First-principles data

* Sr4Bi2O (I4mm), start: r²SCAN: G0W0 from r²SCAN least direct gap by G0W0 from r2SCAN 2.02 eV, excess of the least direct gap over the band gap by G0W0 from r2SCAN 0.10 eV